At the r2SCAN+rVV10 level, hexagonal GaO₃Tl in P6₃/mmc, hexagonal shows a magnetic moment of 0.00 μB per formula unit.
At the PBEsol+U+SOC level, tetragonal Al₂GdZn₂ in I4/mmm, tetragonal (remark: another spin order may be lower) shows a magnetic moment of 7.08 μB per formula unit.